Within ensemble Monte Carlo (on r²SCAN's valleys corrected by HSE06), Zn₂Sn₂As₃P (C2) is found to have a mean velocity of electrons over their first 50 nm at 100 kV/cm of 5.87 10⁷ cm/s and a drift velocity of electrons at 100 kV/cm of 0.64 10⁷ cm/s.